W6V7 in R-3m, rhombohedral was studied in r2SCAN, where its Fermi-level DOS including spin-orbit effects equals 0.68 per eV per atom and its E_coh with spin-orbit coupling equals 5.97 eV atom⁻¹.

Pu2LaI6 in C2/m, monoclinic was studied in r²SCAN+rVV10, where its Fermi-level DOS including spin-orbit effects equals 0.62 per eV per atom.

Within r2SCAN, Pt4Fe3W2 in C2/m, monoclinic is found to have a Fermi-level DOS including spin-orbit effects of 0.40 per eV per atom and an E_coh with spin-orbit coupling of 5.69 eV atom⁻¹.

Within r2SCAN, RhPtSr2N2 in Pmmm, orthorhombic is found to have a Fermi-level DOS including spin-orbit effects of 0.30 per eV per atom.

Within r2SCAN, FeHfP in P-62m, hexagonal is found to have a Fermi-level DOS including spin-orbit effects of 0.28 per eV per atom and an E_coh with spin-orbit coupling of 5.65 eV atom⁻¹.

PtRhMg2 in P4/mmm, tetragonal was studied in r2SCAN, where its Fermi-level DOS including spin-orbit effects equals 0.31 per eV per atom and its E_coh with spin-orbit coupling equals 4.15 eV atom⁻¹.

Within r2SCAN, Fe2Pd6Au in C2/m is found to have a Fermi-level DOS including spin-orbit effects of 0.64 per eV per atom.

BiRh6Mg5 in Cmmm, orthorhombic was studied in r2SCAN, where its Fermi-level DOS including spin-orbit effects equals 0.34 per eV per atom.

AuPt2Mg3Y3 in P-62m, hexagonal was studied in r2SCAN, where its Fermi-level DOS including spin-orbit effects equals 0.77 per eV per atom.

In6HfSc5 in Immm, orthorhombic was studied in r2SCAN, where its Fermi-level DOS including spin-orbit effects equals 0.52 per eV per atom.

Within r2SCAN, hexagonal perovskite Ir2MgBa3O9 is found to have a Fermi-level DOS including spin-orbit effects of 0.54 per eV per atom.

Within r2SCAN, Ga7AuBa2 in P4mm, tetragonal is found to have a Fermi-level DOS including spin-orbit effects of 0.28 per eV per atom.

Within r2SCAN, Ir3LaSi2 in Imma, orthorhombic is found to have a Fermi-level DOS including spin-orbit effects of 0.22 per eV per atom and an E_coh with spin-orbit coupling of 6.40 eV atom⁻¹.

Pt4Ir5 in I4/mmm, tetragonal was studied in r2SCAN, where its Fermi-level DOS including spin-orbit effects equals 1.26 per eV per atom and its E_coh with spin-orbit coupling equals 5.75 eV atom⁻¹.

Within r2SCAN, La7Sn3N2 in Cmmm is found to have a Fermi-level DOS including spin-orbit effects of 0.56 per eV per atom.

Within r2SCAN, AuPt2Mo in P4/mmm, tetragonal is found to have a Fermi-level DOS including spin-orbit effects of 0.61 per eV per atom.